Computed values

r²SCAN+rVV10 shifted to the HSE06 gap run on Rb2LiYbCl6 in Fm-3m finished: direct absorption at 589 nm = 0.00 per μm, efficiency of an ideal solar cell 0.5 μm thick by direct absorption = 1.0 %
r²SCAN shifted to the HSE06 gap run on LaCu4In in #216 finished: direct absorption at 589 nm = 97 per μm, efficiency of an ideal solar cell 0.5 μm thick by direct absorption = 5.7 %